## SnAuPd₄ (space group C2/m), 119Sn Mössbauer spectrum
r2SCAN meta-GGA results
isomer shift (IS) at the Sn site relative to CaSnO₃ or SnO₂: 1.51 mm/s
quadrupolar splitting for Sn: -0.60 mm/s
Sn-site V_zz: 7.15 ×10²¹ V/m²
asymmetry parameter η of the Sn EFG tensor: 0.33

## SnAgKBr₆ (space group P3̄1c), 119Sn Mössbauer spectrum
r2SCAN+rVV10 results
isomer shift (IS) at the Sn site relative to CaSnO₃ or SnO₂: 1.07 mm/s
quadrupolar splitting for Sn: 0.03 mm/s
Sn-site V_zz: -0.31 ×10²¹ V/m²
asymmetry parameter η of the Sn EFG tensor: 0.00